DFT results

| crystal | space group | case | theory | remark | formation energy [eV/atom] |
|---|---|---|---|---|---|
| Pd₃Se | Cmcm, No. 63 | - | DFT-PBEsol | - | -0.18 |
| ZnZr4N5 | P2/m | - | r2SCAN-L | - | -1.49 |
| CrSeBr | C2/m, No. 12 | - | DFT (r2SCAN) | doubtful: it includes the strain energy of another functional's geometry | -1.01 |
| Ga₂AlN₂P | Imm2, No. 44 | - | GAM | - | -0.14 |
| Ti₂Cu₂AuZn₂ | R3̄m, No. 166 | - | DFT (r2SCAN) | - | -0.20 |
| V₃IrNi₃Si₅ | R3m, No. 160 | - | BEEF-vdW | doubtful: it includes the strain energy of another functional's geometry | -0.22 |
| Ho8Ir24B5 | Pm-3m | - | DFT (r2SCAN) | - | -0.76 |
| InHfZr₂N₄ | P2/m, No. 10 | - | DFT (r2SCAN) | - | -1.28 |
| YBiTe₃ | P2₁/m, No. 11 | - | r2SCAN+rVV10 | - | -0.94 |
| NH₄GaBP₂O₈(OH) | P2₁/c, No. 14 | - | DFT (r2SCAN) | - | -1.80 |
| Bi₇Ta₃O₁₈ | P1, No. 1 | - | hybrid DFT (HSE06) | - | -1.85 |
| Ba₈Mn₃N₈ | C2/m, No. 12 | - | DFT (r2SCAN) | - | -0.76 |
| Gd1.25Bi0.75Sn2O7 | Fd-3m | random alloy | DFT (r2SCAN) | The cell didn't keep the structure that is given, since the atoms of one kind of site moved 0.17 Å together, so its values are those of a distorted form | -2.36 |
| La₂W₃Si₄ | P2₁/c, No. 14 | - | DFT (r2SCAN) | - | -0.34 |
| Pb₆SiS₈ | F4̄3m, No. 216 | - | MACE-MPA-0 (machine-learned potential) | - | -0.47 |
| LiLaNiSi | F4̄3m, No. 216 | - | DFT-PBEsol | - | -0.43 |
| RbAg₂CeCl₈ | P1̄, No. 2 | - | r2SCAN+rVV10 | - | -1.56 |
| PdAl₂ | Fm3̄m, No. 225 | - | DFT (r2SCAN) | - | -0.64 |
| Cd₄Zn₄Se₇Te | P3m1, No. 156 | - | DFT (r2SCAN) | - | -0.73 |
| Li₂CoNi₆Ga₃ | I4/mmm, No. 139 | - | DFT (r2SCAN) | - | -0.27 |
| BaMo0.75W0.25O4 | I41/a | random alloy | DFT (r2SCAN) | - | -2.79 |
| Na₃Mn₂TiSe₆ | C2/m, No. 12 | - | DFT (r2SCAN) | - | -1.17 |
| TiCuAl₅ | P4/mmm, No. 123 | - | DFT-PBEsol | - | -0.22 |
| LiHgGaCl₄ | C2/m, No. 12 | - | r2SCAN+rVV10 | - | -1.33 |